Simulation summary

hexagonal LiMgNb3O6 in P6_322 by r2SCAN => total magnetic moment per formula unit 0.00 Bohr magnetons
hexagonal YbAl26B54 in P6/mmm by r2SCAN => total magnetic moment per formula unit 0.00 Bohr magnetons
Rh3SnB in P4/mbm by r2SCAN => total magnetic moment per formula unit 0.00 Bohr magnetons
tetragonal YTi2Ga2 in I4/mmm by PBEsol+SOC (remark: other calculations of this phase find no net moment) => total magnetic moment per formula unit 1.56 Bohr magnetons
tetragonal Ta7BiP in P4/nmm by r2SCAN+rVV10 => total magnetic moment per formula unit 0.00 Bohr magnetons
orthorhombic KCoF4 in Cmcm by r2SCAN+U => total magnetic moment per formula unit 0.00 Bohr magnetons
monoclinic Au8VO4(AsO4)7 in C2 by r2SCAN => total magnetic moment per formula unit 0.00 Bohr magnetons
tetragonal Ta5Mo2As2 in I4/mmm by r2SCAN+rVV10 => total magnetic moment per formula unit 0.00 Bohr magnetons
r-boron monosulfide in R-3m by r2SCAN => total magnetic moment per formula unit 0.00 Bohr magnetons
cubic YTe7 in Pm-3m by PBE => total magnetic moment per formula unit 0.00 Bohr magnetons
rhombohedral ditin trioxide (Sn2O3) in R-3 by r2SCAN+rVV10 => total magnetic moment per formula unit 0.00 Bohr magnetons
hexagonal FeTaN2 in P6_3/mmc by r2SCAN => total magnetic moment per formula unit 0.00 Bohr magnetons